Simulation summary

| crystal | symmetry | system | functional | cubic forces at classical thermal displacements percent of harmonic | four phonon percent of heat carrying phonons scattering | tunnelling percent of conductivity |
|---|---|---|---|---|---|---|
| BaS₄Sm₂ | Pnma, #62 | evaluated at temperature T = 600 K | r2SCAN+rVV10 | 26 | 9 | 15 |